DFT results

Crystal	Symmetry	Theory	Remark	Result
Cu2Al2STe3	C2	mBEEF	-	conventional cell volume 395.9 Å³; number of atoms in the cell 16
HfTi3Si4	Pmma	LDA	-	volume of the unit cell 232.4 Å³; number of atoms in the cell 16; volume per atom 14.53 Å³
CdO3Pt	R-3	HSE06	-	unit cell volume (hexagonal axes, Z = 6) 371.1 Å³
O6OsRhSr2	R-3	r²SCAN	-	unit cell volume (hexagonal axes, Z = 3) 370.8 Å³
YNiMn2O6	Pc	r²SCAN	-	conventional cell volume (20 atoms) 203.6 Å³; volume per atom 10.18 Å³
LuNi2ScSn	Pmmn	r²SCAN	-	cell volume (10 atoms) 178.6 Å³
Al2As3Ga2P	Cmm2	GGA-PBEsol	-	conventional cell volume 354.4 Å³; number of formula units Z 2
CsF4In	P4/mmm	GGA-PBE	-	cell volume V 125.2 Å³; number of formula units Z 1
GeSb	F-43m	GGA-PBE	-	unit cell volume 267.7 Å³; number of atoms in the cell 8
AgLaY2	P4mm	r²SCAN	-	unit cell volume (4 atoms) 120.5 Å³
SmNi2As2	P4/nmm	GGA-PBE	-	volume of the conventional unit cell 165.1 Å³; number of formula units Z 2
Pb4CdS5	I4/m	r²SCAN+rVV10	-	unit cell volume 500.6 Å³; number of atoms in the cell 20; volume per atom 25.03 Å³
ordered AlP0.4As0.4Sb0.2	R3m	optB88-vdW	-	unit cell volume (hexagonal axes, 30 atoms) 709.1 Å³; volume per atom 23.64 Å³
K2NiO2Sr2Te2	I4/mmm	HSE06	not the ground state	unit-cell volume (18 atoms) 425.9 Å³
Bi2LiNbO6	P2_1/c	HSE06	-	volume of the conventional unit cell (Z = 2) 255.6 Å³; volume per atom 12.78 Å³
La2TeI2	R-3m	r²SCAN+rVV10	-	unit cell volume (hexagonal axes) 581.2 Å³; number of atoms in the cell 15; volume per atom 38.75 Å³